DFT results

Formula  Symmetry  Case  Theory  Average fractional linewidth Γ/ω at room temperature from the HSE06 phonon BTE [%]
Zn4B6O13  I-43m  temperature: 300  Boltzmann equation in the hybrid HSE06  0.80